DFT results

Task: estimate the HSE06 result for the F-Ge pair (F_O–Ge_Al) in alpha-Al₂O₃.
Answer: metastable transition level above valence band (+2/+1) 4.86 eV, metastable transition level below conduction band (+2/+1) 3.24 eV, metastable transition level above valence band (+1/0) 4.34 eV, metastable transition level below conduction band (+1/0) 3.76 eV, metastable transition level above valence band (0/-1) 7.53 eV and metastable transition level below conduction band (0/-1) 0.57 eV

Q: What does r2SCAN give for a Ge vacancy (V_Ge) in quartz-type GeO₂ (remark: v_Ge can rearrange into a lower defect)?
A: The metastable transition level above valence band (0/-1) is 2.69 eV, the metastable transition level above valence band (-1/-2) is 2.38 eV and the metastable transition level above valence band (-2/-3) is 3.89 eV.